First-principles data

compound, symmetry, case, method, remark, result, measured
ordered Hf₀.₇₅Ti₀.₂₅C, "Pm3̄m, no. 221", -, r2SCAN, -, hyperbolic window width ΔE 0.00 eV; chroma C* 1; L* colour parameter 72; a* 0.00; b* 1; minimum plasma energy over polarizations 3.51 eV, -
PbInClF2, P21/m, -, r2SCAN+rVV10, -, conduction-band effective mass 1.10 m0, -
ScCrTeO₆, "P321, no. 150", (303̄2) face, r2SCAN, -, specific surface energy 1.45 J/m², -
Ag₄HgGe₂S₇, "Cc, no. 9", -, HSE06, -, "p-type Fermi surface complexity factor calculated with the HSE06 hybrid functional 2.2; HSE06 hole effective mass along the lightest direction 1.31 m0; maximum effective mass of holes over all directions with the HSE06 hybrid functional 3.22 m0; min[E_VB1(k) − E_VB2(k)] for the top two valence bands near the VBM (HSE06) 0.03 eV; assured HSE06 complexity factor for holes 0.9; assured m*_DOS,h (HSE06) 1.63 m0", -
LuAgSn, "P6₃mc, no. 186", -, MACE-MPA-0 (machine-learned potential), -, formation enthalpy -0.53 eV/atom, -
MgLa₂Y, "P4mm, no. 99", (001) plane strained biaxially by +1.6%, r2SCAN, -, DOS near E_F (about ±0.2 eV) 1.288 states/eV per atom; average v_F 2.795 10⁵ m/s; energy relative to the unstrained structure 1.408 meV/atom; mean in-plane stress σ_∥ (positive = tensile) 0.452 GPa, -
tetragonal praseodymium oxyiodide (001) on top of monoclinic gallium oxide (100), -, -, r2SCAN+rVV10, -, separation work 0.294 J/m²; shortest interatomic distance across the interface 3.27 Å; interface dipole (ID) -0.303 eV, -
Li₂CrS₃, "C2/c, no. 15", -, r2SCAN, -, "plasma frequency ω_p 0.85 eV; root mean square (RMS) electron velocity on the Fermi surface 1.48 ×10⁵ m/s; ρ_0 × λ 115 ×10⁻¹⁶ Ω m²; lowest Drude plasma frequency 0.79 eV; ω_p,max 0.94 eV; figure of merit ρλ along the optimal transport axis 105 ×10⁻¹⁶ Ω m²", -
Zr₂Co₃, "Fdd2, no. 43", -, r2SCAN, -, formation enthalpy -0.16 eV/atom, -
ordered HfAs₀.₅P₀.₅, "P6₃/mmc, no. 194", -, r2SCAN, -, absorptive part of the interband relative permittivity at 3 eV 10; absorptive part of the interband relative permittivity at 5 eV 10, -
YNiGa₄, "Cmcm, no. 63", -, r2SCAN, -, shear modulus of elasticity 52.5 GPa; E-modulus 134 GPa; ν 0.27; theoretical density 7.02 g/cc; bulk modulus B 97.7 GPa; elastic anisotropy (universal index) 0.25, -
AlB2-type manganese diboride, -, -, PBEsol, not the ground state, longitudinal sound velocity v_l (polycrystalline) 9.617 km/s; shear sound speed (polycrystalline) 5.685 km/s; Debye temperature (elastic) 965.0 K, "Debye temperature 630 K (calorimetric, low temperature, acoustic modes only convention, low-temperature heat capacity)"
LiBiPd2O4, P4/nmm, -, r2SCAN, -, Fröhlich coupling constant α for electrons 0.745; electron polaron binding energy 25 meV; polaron mass for electrons 0.52 m0; Fröhlich coupling constant α for holes 1.02; binding energy of the hole polaron 35 meV; effective mass of the hole polaron 1.0 m0, -
Sn₂As₂Te₅, "P3̄m1, no. 164", -, r2SCAN+rVV10 shifted to the HSE06 gap, -, calculated absorption threshold measured from the band-gap energy 0.01 eV; lowest photon energy with direct absorption coefficient α_dir ≥ 10 μm⁻¹ 0.56 eV; α_direct at λ = 589 nm 120 per μm; ideal solar cell efficiency for a 0.5 μm thick absorber with direct absorption only 4.8 %, -
Lu₂Mn₂O₇, "Fd3̄m, no. 227", temperature: 300, "Boltzmann equation in PET-OMat, on a structure that the potential relaxed and DFT didn't", -, "coherence (tunnelling) conductivity normalised to total κ_L at 300 K (BTE, MLIP force constants) 18.98 %; Γ_4ph/Γ_total of heat-carrying modes (300 K, BTE, ML potential) 15.4 %; mean free path above which phonons carry half of the heat at 300 K (Boltzmann transport, machine-learned potential) 13.2 nm; a-axis lattice thermal conductivity at 300 K (BTE, machine-learned potential) 3.19 W m-1 K-1; bb component of the lattice thermal conductivity tensor at 300 K (BTE with MLIP force constants) 3.19 W m-1 K-1; c-axis lattice thermal conductivity at 300 K from the Boltzmann transport equation with a machine-learned potential 3.19 W m-1 K-1", -
Zr₄Ta₄AgAu₃, "I4mm, no. 107", -, r2SCAN, -, volume 19.2 Å^3/atom, -
La₃Y₃ScSe₈, "R3̄m, no. 166", -, r2SCAN+rVV10, -, shear modulus of elasticity 38.6 GPa; E-modulus 98.0 GPa; ν 0.27; theoretical density 5.62 g/cc; bulk modulus B 70.9 GPa; elastic anisotropy (universal index) 1.9, -
TiPt₄Zn₂Ga, "P4/mmm, no. 123", -, r2SCAN, -, wavelength of the dip in R(λ) 570 nm; reflectivity at the dip 50 %, -
Sc₂VTe₅, "P1̄, no. 2", -, r2SCAN+rVV10, -, volume 29.0 Å^3/atom, -
ordered CuIn₀.₅Al₀.₅O₂, "P2/m, no. 10", -, r2SCAN, -, volume 11.7 Å^3/atom, -
Rb3TlPu2Se6, C2/m, -, r2SCAN+rVV10, -, Pu-projected spin moment magnitude from a calculation with spin-orbit coupling 4.05 μB; net spin magnetisation including spin-orbit coupling 7.77 μB per formula unit, -
MgZn4S3Te2, Cm, -, HSE06, -, max. Γ phonon freq. (computed cell) 341.2 cm⁻¹, -
Hf5CoSn3, P63/mcm, -, r2SCAN, -, magnetisation μ_0M 0.046 T; Fermi-level spin polarization -11 %, -
Sr₂OCl₂, "Ibam, no. 72", -, G0W0 with spin-orbit coupling, -, calculated band-gap energy 5.83 eV, -
Mg3In, I4/mmm, -, r2SCAN, -, DOS at the Fermi level 0.37 per eV per atom, -
CoNiAl2, P4/mmm, on the lattice of CoNiZn2, PBEsol+DMFT, -, largest lasting magnetic moment of any d shell in the paramagnetic regime 0.324 μB; max. d-shell μ_inst 1.337 μB; effective mass enhancement 1.493, -
Tl₂HfSi₃O₉, "P6₃/m, no. 176", -, r2SCAN, -, mean Tl Bader volume 28.5 Å³; mean Hf Bader volume 9.8 Å³; mean Si Bader volume 2.8 Å³; mean O Bader volume 15.8 Å³, -
BaSr₂Y₆O₁₂, "P6̄, no. 174", -, r2SCAN, -, rms atomic displacement of barium per Cartesian direction at 0 K 0.042 Å; rms atomic displacement of strontium per Cartesian direction at 0 K 0.039 Å; rms atomic displacement of yttrium per Cartesian direction at 0 K 0.035 Å; rms atomic displacement of oxygen per Cartesian direction at 0 K 0.059 Å, -
CaLa₂InN, "P4/mmm, no. 123", -, r2SCAN+rVV10, -, electric field gradient V_zz at Ca -5.90 ×10²¹ V/m²; η_Q(Ca) 0.00; magnitude of the Ca quadrupole coupling constant 5.82 MHz; max. NQR freq. (Ca) 1.25 MHz; electric field gradient V_zz at La -24.4 ×10²¹ V/m²; η_Q(La) 0.18, -
Bi2STeSe, P2/m, -, r2SCAN+rVV10, -, theoretical density 7.259 g/cc; nearest-neighbor distance averaged over all atoms 2.904 Å; lattice constant a 7.214 Å; b-axis lattice constant 4.178 Å; c 10.20 Å; interaxial angle β in the conventional cell 102.3 degrees, -
Nb3Au2, I4/mmm, "(110) surface, 7.2 Å film", r2SCAN, -, nearest-neighbor distance averaged over all atoms 2.775 Å; film thickness (nucleus to nucleus) 4.958 Å; minimum interatomic distance 2.722 Å, -
In₃Te₄, "R3̄m, no. 166", -, SCAN+rVV10, -, DOS near E_F (about ±0.2 eV) 0.211 states/eV per atom, -